DFT results

crystal, space group, system, method, remark, result
MgSiO3, Pbca, "Si on Mg's site, site 8c at 0.14 0.12 0.15", HSE06, further charges may be stable, (2+/0) transition level above the valence band 4.85 eV; (2+/0) transition level below the conduction band 1.91 eV
La2NiGa6, "Fm-3m, no. 225", -, r2SCAN, -, ΔE_f -0.61 eV per atom
amorphous As17Ge16Se67, -, -, r²SCAN+rVV10, a learned potential made the glass, specific heat capacity in the harmonic approximation at 100 K 0.220 J/g·K; specific heat capacity in the harmonic approximation at 150 K 0.264 J/g·K; specific heat capacity in the harmonic approximation at 200 K 0.286 J/g·K; specific heat capacity in the harmonic approximation at 250 K 0.298 J/g·K; specific heat capacity in the harmonic approximation at 300 K 0.305 J/g·K; specific heat capacity in the harmonic approximation at 400 K 0.313 J/g·K
"crystalline HfZrN2/a-ZrO2 stack, with 7 O/nm² at the interface", -, -, r2SCAN, a learned potential made the glass, "Φ_m,vac (separated metal slab) 4.894 eV"